Simulation summary

Formula  Space group  Theory  Conventional cell volume (16 atoms) [Å³]
Al₅Mn₂Sc  I4/mmm  GGA-PBEsol  237.9